Crystal; Space group; System; Theory; ΔEf [eV]
MoRu4Co3; Cmm2; neutral V_Co defect (site 2 of 2), 32-atom cell, chemical potentials of the pure elements; DFT-PBEsol; 2.60
Mg2C; Fm-3m; neutral Mg vacancy, Mg-rich; DFT-r2SCAN; 1.63